formula & space group & theory & cell volume [Å³] & number of atoms in the cell \\
\hline
SrAuZnSi2 & I-4m2 & HSE06 & 193.8 & 10 \\